Simulation summary

With HSE06 + SOC, we obtain for AgPS (Pnma) an intrinsic Seebeck coefficient at 600 K of -87 μV/K and an intrinsic Seebeck coefficient at 900 K of -103 μV/K.
With r2SCAN, we obtain for BaPd4In6 (P-6m2) an elastic constant C11 of 124 GPa, an elastic constant C12 of 63.1 GPa, an elastic constant C13 of 67.2 GPa, an elastic constant C33 of 129 GPa and an elastic constant C44 of 37.8 GPa.
With r2SCAN+U, we obtain for ZnV3O7 (Pnma) an elastic constant C44 of 38.0 GPa, an elastic constant C55 of 37.6 GPa and an elastic constant C66 of 15.8 GPa.
With r2SCAN, we obtain for TiNbGe2Sb2 (P4mm) a L* of 78, a colour parameter a* of -2, a colour coordinate b* of -2 and a C* of 3.
Calculations on Y5BiS4 (C2/m) with r2SCAN yield a mean energy of the filled sulfur 3p states measured from the Fermi level of -5.48 eV.
With r2SCAN, we obtain for Rb4Ir4Pt4Ge3SiAs4 (P4mm) a volume of 23 Å^3/atom.
With r2SCAN+rVV10, we obtain for Au3Bi4 (C2/m) a plasma energy of 6.44 eV, an rms band velocity at the Fermi level of 9.87 ×10⁵ m/s, a product of electrical resistivity ρ and carrier mean free path λ of 12.2 ×10⁻¹⁶ Ω m², an ωp,min of 5.87 eV, a largest intraband plasma frequency of 6.72 eV and a product of resistivity and electron mean free path along the most favourable axis of 11.0 ×10⁻¹⁶ Ω m².
With r2SCAN, we obtain for Sr5Mg4Al (P4/mmm) an electronic DOS at the Fermi energy of 0.81 per eV per atom.
With r2SCAN with HSE06 band edges, we obtain for S_{F} in Sr2NF (Fd-3m) (remark: further charges may be stable) a ZPL energy for electron capture by the 0 charge state of 1.66 eV, a reorganisation energy λ for electron capture by a centre of charge 0 of 0.63 eV, a mean energy of the phonons coupled to electron capture by a center of charge 0 of 40 meV, a lower-bound Huang-Rhys factor for capture of an electron by the defect with charge 0 of 15.8, a classical barrier for nonradiative electron capture in the 0 charge state of 0.41 eV and a peak emission energy Eem for electron capture at charge 0 (if radiative) of 1.03 eV.
Calculations on TaW5Mo4 (P4/mmm) with HSE06 (remark: doubtful: it includes the strain energy of another functional's geometry) yield a ΔHf of -0.1 eV atom⁻¹.
With r2SCAN, we obtain for Ba2Sr2Ti2Se7S (P1) a maximum zone-centre vibrational frequency of the computational cell of 441.9 cm^-1 and a ΔE_mix vs. P21/m BaSrTiS4 and P21/m BaSrTiSe4 of -1.821 meV atom⁻¹.
Calculations on LuInS2 (R3m) (in the LuInSe2 lattice) with PET-OMAD-S (machine-learned potential) yield a min. optical phonon freq. at Γ (imag. as negative) of 33.57 cm^-1.
With r2SCAN, we obtain for Sr2InGa3 (Fmmm) an electronic DOS at the Fermi energy of 0.41 per eV per atom.
Calculations on LaSbOSe2 (P4/nmm) with r2SCAN+rVV10 yield a mass per unit volume of 6.04 g/cm³.
Calculations on C14H8AsF8N3S (C2/c) with r2SCAN+rVV10 yield a volume of 11 Å^3/atom.
Calculations on K2MgAu9 (Pmm2) with PBEsol yield a volume of 21 Å^3/atom.